scandium zirconium nitride (Sc3Zr2N4) (No. 166) / SevenNet-l3i5 (machine-learned potential) / unit cell volume (hexagonal axes, 27 atoms): 363.3 Å³
HgSnSeTe (No. 186) / r²SCAN+rVV10 / unit cell volume (8 atoms): 264.8 Å³
Au2ZnCd intermetallic (No. 10) / AM05 / cell volume V: 66.87 Å³ / number of formula units Z: 1
FeCu intermetallic (No. 123) / DFT (r2SCAN) / volume of the unit cell (2 atoms): 23.60 Å³
ordered Ta0.5Nb0.5Mo (No. 225) / DFT (PBEsol) / unit cell volume: 260.8 Å³ / number of atoms in the cell: 16
Sc4Mo2AsTe (No. 65) / HISS / volume of the conventional unit cell (16 atoms): 339.3 Å³ / volume per atom: 21.20 Å³
Cd2GeSiAs4 (I-4) / r²SCAN+rVV10 / cell volume V: 388.6 Å³ / number of formula units Z: 2
ScGe2SbS5 (No. 156) / rVV10 / volume of the unit cell: 199.9 Å³ / number of atoms in the cell: 9